Ga2WN4 (No. 148), hydrogen in an interstitial position by the study of a defect in HSE06 (with r²SCAN+rVV10's lattice and size correction) → interstitial hydrogen's donor level below the conduction-band bottom, by HSE06 0.44 eV, defect's deepest level by HSE06, from the nearer band edge 0.44 eV, formation energy of interstitial H⁺ at the valence-band top, from H2 gas, by HSE06 -1.42 eV